| Crystal | Symmetry | Method | Remark | Result | measured |
|---|---|---|---|---|---|
| ZnScIrPt | F-43m | PET-MAD-S 1.6 (machine-learned potential) | - | elastic stiffness c11 174.1 GPa; elastic stiffness c12 176.4 GPa; elastic stiffness c44 92.47 GPa | - |
| body-centered tetragonal indium | - | r2SCAN+D3 | in the listed cell's axes, as a mean over any domains of the calculated Fm-3m structure; from a calculation that gave no moduli | elastic stiffness c11 51.7 GPa; elastic stiffness c12 39.5 GPa; elastic stiffness c13 46.5 GPa; elastic stiffness c33 44.7 GPa; elastic stiffness c44 6.1 GPa; elastic stiffness c66 -0.9 GPa | C11 = 45.35 GPa (tetragonal, single crystal, 300 K, adiabatic), C12 = 40.56 GPa (bct, single crystal, 77 K), C13 = 41.5 GPa (body-centered tetragonal, single crystal, 298 K, adiabatic), C33 = 45.15 GPa (bct, single crystal, 300 K), C44 = 6.51 GPa (single crystal, 300 K), C66 = 12.2 GPa (single crystal, 293 K) |
| B2LaNSb2 | No. 139 | PET-OMAD-S (machine-learned potential) | - | elastic stiffness c11 77.53 GPa; elastic stiffness c12 72.06 GPa; elastic stiffness c13 63.92 GPa; elastic stiffness c33 158.0 GPa; elastic stiffness c44 29.46 GPa | - |
| AuGaNiPd3 | No. 187 | PET-OMat-S (machine-learned potential) | - | elastic stiffness c11 228.0 GPa; elastic stiffness c12 150.9 GPa; elastic stiffness c13 85.94 GPa; elastic stiffness c33 281.0 GPa; elastic stiffness c44 -1.41 GPa | - |
| GeHfMg4O8 | No. 216 | PET-OMat-S (machine-learned potential) | - | elastic stiffness c11 189.4 GPa; elastic stiffness c12 112.1 GPa; elastic stiffness c44 -25.30 GPa | - |